Computed values

With r²SCAN, we obtain for Rh2VO6 (P321) a V–O nearest-neighbor distance of 1.84 Å and a Rh–O nearest-neighbor distance of 1.98 Å.
With r²SCAN, we obtain for strontium yttrium tantalum oxide (Sr2YTaO6) (I4/m, No. 87) a formation energy of -3.45 eV atom⁻¹.
Calculations on B2 La3 N4 (Immm, No. 71) with r²SCAN yield a shear modulus G of 78.7 GPa, an elastic modulus of 200 GPa, a Poisson ratio (ν) of 0.27, a density ρ of 6.40 g/cm^3, a bulk modulus B of 142 GPa and a universal anisotropy index A^U of 0.35. Experiment gives it a density of 6.42 g/cm³ (orthorhombic, calculated from X-ray cell, X-ray diffraction).
Calculations on a (110)-oriented intermetallic TbMn4Al8 surface (I4/mmm, No. 139) (terminated by 2 Mn over 2 Al and, on the other side, terminated by 2 Al over 2 Al and TbMn2) with r²SCAN yield an avg. surface energy γs of 1.76 J/m2 and an isotropic part of the mean tensile surface stress of 0.7 N/m.